Simulation summary

formula & space group & functional & result \\
\hline
Na2Pd(SeO4)2 & P-1, #2 & r2SCAN meta-GGA & elastic constant (C45) 0.6 GPa; elastic constant (C46) 0.7 GPa; elastic constant (C56) -5.2 GPa \\
AgBS2 & R3c, #161 & r2SCAN meta-GGA & elastic constant (C11) 67.1 GPa; elastic constant (C12) 36.1 GPa; elastic constant (C13) 26.5 GPa; elastic constant (C33) 27.1 GPa; elastic constant (C44) 5.3 GPa; elastic constant (C14) 2.4 GPa \\